DFT results

We ran r2SCAN on a neutral Si vacancy in Cu4SiP8 (space group I41/a) (Si-rich) (remark: ends as P on Si's site beside a vacancy of P) and found that its formation energy is 2.44 eV.
When the point defect V_Ba× (4-fold site) in Ba5As2 (space group P-1) (28-atom host supercell, As-rich regime) is calculated with SevenNet-l3i5 (machine-learned potential), the formation energy is -0.71 eV.
When the point defect Al_Ir× (next to 4 Al and 8 Ir) in ordered Ir3In0.5Al0.5 (space group P4/mmm) (32-atom cell, μ_i = μ_i(pure element)) is calculated with vdW-DF3-opt1 (remark: doubtful: it includes the strain energy of another functional's geometry), the formation energy is -1.26 eV.
When the point defect Sn_Bi× in In9SnBi2 (space group P4/mmm) (24-atom cell, μ_i = μ_i(pure element)) is calculated with r2SCAN+SOC (remark: doubtful: it includes the strain energy of another functional's geometry), the formation energy is -0.04 eV.
We ran MS1 on the point defect V_Ti× in Sr2TiAlO6 (space group Fm-3m) (40-atom cell, μ_i = μ_i(pure element)) (remark: doubtful: it includes the strain energy of another functional's geometry) and found that its formation energy is 17.01 eV.
We ran PBEsol on the point defect Vac_Ti× in Hf2Ti2VN5 (space group R-3m) (40-atom cell, μ_i = μ_i(pure element)) (remark: doubtful) and found that its formation energy is 3.24 eV.
When a neutral Pt vacancy (site 1 of 4) in Pt4S5Te3 (space group Pm) (24-atom cell, from the pure elements) is calculated with rVV10, the formation energy is 2.48 eV.
We ran r2SCAN on the point defect V_Ge× in Li4GeO4 (lithium orthogermanate) (space group Cmcm) (Ge-rich growth conditions) and found that its formation energy is 9.98 eV.